{"formula": "Y₂N", "sg": "R-3m, #166", "xc": "r²SCAN+rVV10, harmonic, at constant volume", "isochoric heat capacity at 298 K from r2SCAN harmonic lattice dynamics [J/(mol K)]": 66.6}
{"formula": "Rb₂WO₃(TeO₃)", "sg": "P2₁3, #198", "xc": "r²SCAN, harmonic, at constant volume", "isochoric heat capacity at 298 K from r2SCAN harmonic lattice dynamics [J/(mol K)]": 201}
{"formula": "Y₂Zn₁₅Ga₂", "sg": "R-3m, #166", "xc": "r²SCAN, harmonic, at constant volume", "isochoric heat capacity at 298 K from r2SCAN harmonic lattice dynamics [J/(mol K)]": 454}
{"formula": "WMoB₂", "sg": "Amm2, #38", "xc": "r²SCAN, harmonic, at constant volume", "isochoric heat capacity at 298 K from r2SCAN harmonic lattice dynamics [J/(mol K)]": 74.0}
{"formula": "MnTi₂S₆", "sg": "C2/m, #12", "xc": "r²SCAN+rVV10, harmonic, at constant volume", "isochoric heat capacity at 298 K from r2SCAN harmonic lattice dynamics [J/(mol K)]": 198.9}
{"formula": "K4Hg2PoSe", "sg": "I41/amd", "xc": "r²SCAN+rVV10, harmonic, at constant volume", "isochoric heat capacity at 298 K from r2SCAN harmonic lattice dynamics [J/(mol K)]": 196.0}
{"formula": "rocksalt scandium bismuthide (ScBi)", "sg": "Fm-3m, #225", "xc": "r²SCAN, harmonic, at constant volume", "isochoric heat capacity at 298 K from r2SCAN harmonic lattice dynamics [J/(mol K)]": 48.0}
{"formula": "Ta₃Ru₈Al₅", "sg": "Pm-3m, #221", "xc": "r²SCAN, harmonic, at constant volume", "isochoric heat capacity at 298 K from r2SCAN harmonic lattice dynamics [J/(mol K)]": 360}
{"formula": "Li₃MoO₄", "sg": "P-1, #2", "xc": "r²SCAN, harmonic, at constant volume", "isochoric heat capacity at 298 K from r2SCAN harmonic lattice dynamics [J/(mol K)]": 147.2}
{"formula": "Ag₅Au₂", "sg": "C2/c, #15", "xc": "r²SCAN, harmonic, at constant volume", "isochoric heat capacity at 298 K from r2SCAN harmonic lattice dynamics [J/(mol K)]": 170.8}
{"formula": "Ga2SbAs", "sg": "I-42d", "xc": "r²SCAN+rVV10, harmonic, at constant volume", "isochoric heat capacity at 298 K from r2SCAN harmonic lattice dynamics [J/(mol K)]": 94.0}
{"formula": "BiScO₄", "sg": "P2/c, #13", "xc": "r²SCAN, harmonic, at constant volume", "isochoric heat capacity at 298 K from r2SCAN harmonic lattice dynamics [J/(mol K)]": 115.8}